Computed values

| compound | space group | theory | result |
|---|---|---|---|
| Sr2BiSbO6 | Pn-3 | r2SCAN | field gradient Vzz (Bi) -0.77 ×10²¹ V/m²; field gradient's asymmetry (Bi) 0.00; quadrupole coupling size (Bi) 7.84 MHz; highest NQR line (Bi) 1.31 MHz; field gradient Vzz (Sb) -0.139 ×10²¹ V/m²; field gradient's asymmetry (Sb) 0.00 |
| vanadium(III) oxyfluoride | Pnma | r2SCAN+U | mean Bader basin volume (V) 8.1 Å³; mean Bader basin volume (O) 10.6 Å³; mean Bader basin volume (F) 11.0 Å³ |
| Rb2MgZr2Se6 | C2/m | r2SCAN+rVV10 shifted to the HSE06 gap | refractive index at long wavelengths 2.52; electronic permittivity 6.36; refractive index at 589 nm 2.92; birefringence at long wavelengths 0.284; birefringence at 589 nm 0.584; onset of direct absorption at 1 per μm 2.45 eV |
| BiB2O4(OH) | P31 | r2SCAN | largest Pockels coefficient 7.16 pm/V; largest n3r 55.8 pm/V; largest n3r over the permittivity along the field 2.95 pm/V |